## ordered WS1.5Se0.5 (Cm)
PBE+D3(BJ) results
conventional cell volume: 215.9 Å³
number of atoms in the cell: 12

## intermetallic Ba4Pt3Ag (Pmm2)
r²SCAN results
conventional cell volume: 247.4 Å³
number of atoms in the cell: 8
volume per atom: 30.93 Å³

## BaKBO3 (C2/m)
SevenNet-0 (machine-learned potential) results
conventional cell volume: 385.6 Å³
number of formula units Z: 4

## cesium beryllium plutonium sulfide CsBePuS3 (P2_1/m)
r²SCAN+rVV10 results
conventional cell volume: 331.4 Å³
number of formula units Z: 2
volume per atom: 27.62 Å³

## Ti3MoSi3Ge (Pm)
PET-MAD-S 1.6 (machine-learned potential) results
conventional cell volume (8 atoms): 118.4 Å³
volume per atom: 14.80 Å³

## mercury zinc oxide HgZn6O7 (C2/m)
GGA-PBE results
conventional cell volume (28 atoms): 313.3 Å³
volume per atom: 11.19 Å³

## cadmium zinc sulfide CdZn3S4 (Amm2)
GGA-PBEsol results
conventional cell volume: 345.3 Å³
number of formula units Z: 2

## strontium molybdenum selenide SrMoSe4 (I4_1/amd)
LAK results
conventional cell volume: 818.7 Å³
number of atoms in the cell: 24

## CsSi2O3N (Imma)
r²SCAN+rVV10 results
conventional cell volume: 443.8 Å³
number of formula units Z: 4

## Ca2ZrPt7P3 (I-4m2)
r²SCAN results
conventional cell volume: 448.8 Å³
number of atoms in the cell: 26
volume per atom: 17.26 Å³

## vanadium oxide V8O (P-1)
r²SCAN+rVV10 results
conventional cell volume (Z = 1): 111.3 Å³
volume per atom: 12.37 Å³

## TiLi2GeO5 (P4/nmm)
RPBE results
conventional cell volume: 209.0 Å³
number of formula units Z: 2